Ca3PtGa3Sn2 (space group P-62m, hexagonal) by r2SCAN -> DOS at the Fermi level 0.25 per eV per atom